Computed values

NbV₂ (Fd3̄m) / DFT-r2SCAN / volume 15.1 Å³/atom